Computed values

Mg2Zn3S4Te [R3m] | DFT-r2SCAN (remark: without LO-TO splitting) | highest optical phonon frequency at Γ 402 1/cm
Ti4O [Pmmm] | DFT-r2SCAN | unscreened Drude plasma energy 3.03 eV | minimum unscreened ħω_p over polarizations 2.03 eV | lowest plasmon energy 14.51 eV | solar absorptance at zero transmittance 42 % | daylight transmission at 10 nm thickness 17 % | bandwidth of hyperbolic dispersion 0.00 eV
potassium metaphosphate [P2_1/c, no. 14] | r2SCAN shifted to the HSE06 gap | static refractive index n(0) 1.51 | high-frequency dielectric constant 2.28 | real refractive index (589 nm) 1.52 | optical birefringence (λ → ∞) 0.022 | birefringence Δn at 589 nm 0.023 | Abbe no. 82; vs experimental value: KPO3 (amorphous): refractive index 1.474 (at 546.1 nm)
Zr2NiPdSn2 [Pm, no. 6] | r2SCAN shifted to the HSE06 gap | static refractive index n(0) 4.39 | high-frequency dielectric constant 19.3 | real refractive index (589 nm) 4.65 | optical birefringence (λ → ∞) 0.032 | birefringence Δn at 589 nm 0.223 | photon energy hν at the 1 per micron onset of direct absorption 1.12 eV